{"compound": "Sc8Ru3Rh3Si2", "space_group": "Pm-3m", "method": "r²SCAN", "unit cell volume (16 atoms) [Å³]": 267.0}
{"compound": "Ti", "space_group": "#225", "method": "GGA-PBEsol", "conventional cell volume (4 atoms) [Å³]": 66.52}
{"compound": "stannite Ag₂ZnGeS₄", "method": "HSE", "unit cell volume (16 atoms) [Å³]": 348.3}
{"compound": "YNbO₄", "space_group": "#115", "method": "AM05", "cell volume V (6 atoms) [Å³]": 67.80}
{"compound": "TaVF", "space_group": "#8", "method": "LDA", "cell volume V (6 atoms) [Å³]": 77.44}
{"compound": "HfVCo", "space_group": "#63", "method": "r²SCAN", "volume of the conventional unit cell (Z = 8) [Å³]": 350.6, "volume per atom [Å³]": 14.61}
{"compound": "TiRuBeSn", "space_group": "#216", "method": "r²SCAN", "cell volume [Å³]": 234.7, "number of atoms in the cell": 16}
{"compound": "BaSrLaAlO₅", "space_group": "#129", "method": "HSE", "unit-cell volume (18 atoms) [Å³]": 259.0}
{"compound": "LiBe₄", "space_group": "#87", "method": "r²SCAN", "cell volume V [Å³]": 93.30, "number of formula units Z": 2, "volume per atom [Å³]": 9.330}
{"compound": "CoNiAu₂Sn₈", "space_group": "#139", "method": "r²SCAN", "unit cell volume (Z = 2) [Å³]": 537.3, "volume per atom [Å³]": 22.39}
{"compound": "LiSrBO3", "space_group": "P21/c", "method": "HSE", "cell volume V (Z = 4) [Å³]": 283.7}
{"compound": "Ba₂SiS₄", "space_group": "#11", "method": "r²SCAN", "volume of the unit cell (14 atoms) [Å³]": 382.7}
{"compound": "GaAl₂P₃", "space_group": "#119", "method": "r²SCAN", "cell volume V [Å³]": 245.0, "number of atoms in the cell": 12, "volume per atom [Å³]": 20.42}
{"compound": "Mn₂NiBe", "space_group": "#129", "method": "r²SCAN", "unit cell volume (8 atoms) [Å³]": 92.48, "volume per atom [Å³]": 11.56}
{"compound": "Nb₂Ni", "space_group": "#12", "method": "r2SCAN+rVV10", "unit-cell volume [Å³]": 91.53, "number of atoms in the cell": 6}
{"compound": "BaInZnGa₂", "space_group": "#22", "method": "GGA-PBEsol", "cell volume V [Å³]": 459.7, "number of formula units Z": 4, "volume per atom [Å³]": 22.99}
{"compound": "Ca₂AsI", "space_group": "#166", "method": "r²SCAN", "conventional cell volume (hexagonal axes, Z = 3) [Å³]": 372.2}
{"compound": "YAlCO", "space_group": "#166", "method": "optB86b-vdW", "cell volume V (hexagonal axes) [Å³]": 320.4, "number of atoms in the cell": 24, "volume per atom [Å³]": 13.35}
{"compound": "SrPdO3", "space_group": "P6322", "method": "r²SCAN", "cell volume (Z = 2) [Å³]": 152.8}
{"compound": "Ag3CuS2", "space_group": "I41/amd", "method": "OFR2", "unit-cell volume [Å³]": 848.2, "number of formula units Z": 8, "volume per atom [Å³]": 17.67}
{"compound": "LiSi₂As₃", "space_group": "#9", "method": "r²SCAN", "unit cell volume (24 atoms) [Å³]": 513.1, "volume per atom [Å³]": 21.38}
{"compound": "Pb₂HfTiO₆", "space_group": "#99", "method": "GGA-PBE", "volume of the conventional unit cell [Å³]": 138.2, "number of formula units Z": 1}
{"compound": "antifluorite Li₂O", "method": "MACE-MPA-0 (a learned potential that was trained on PBE), at its own relaxed structure and not DFT's", "unit-cell volume (12 atoms) [Å³]": 101.4}
{"compound": "CdZrSi₂O₇", "space_group": "#5", "method": "MACE-MPA-0 (machine-learned potential)", "unit cell volume (22 atoms) [Å³]": 282.5, "volume per atom [Å³]": 12.84}